formula  space group  functional  unit cell volume (4 atoms) [Å³]  volume per atom [Å³]
tetragonal WRuRhAl  P4mm  DFT (PBEsol)  55.31  13.83